Compound & Symmetry & Case & Method & Result \\
\hline
RhPt2Zn & #65 & - & r2SCAN meta-GGA & bulk resistivity times mean free path along the axis where the product is largest 8.25 ×10⁻¹⁶ Ω m² \\
SrCaMnRuO6 & #4 & - & r²SCAN+U & theoretical energy gap Eg in the insulating spin channel 2.02 eV \\
TiNbC & #166 & - & r2SCAN meta-GGA & σ_abs/V for a small spherical nanoparticle in water at λ = 400–700 nm 15 μm²/μm³; σ_abs/V for a small spherical nanoparticle in water at λ = 700–1350 nm 5.5 μm²/μm³ \\
Na5AgAs2S8 & Pm & -1.5% uniaxial strain along [010] & GGA-PBEsol & atomic volume 25.2 Å^3/atom \\
Zn2GaO2N & #36 & - & HSE06 hybrid DFT & theoretical band-gap energy 2.67 eV \\
ordered Ba0.1Sr0.4Ca0.5 & #123 & - & r2SCAN meta-GGA & cohesive energy (E_coh) 1.93 eV/atom; crystallographic density Dx 2.26 g cm⁻³ \\
PdF4 & #19 & - & r2SCAN meta-GGA & electron mass parallel to the b-axis 4.9 m₀; conduction-band effective mass along c 8.8 m₀; electron effective mass me* along the a direction 13 m₀ \\
NaAuCl6 & C2/m & - & HSE06 hybrid DFT & theoretical band-gap energy 3.05 eV \\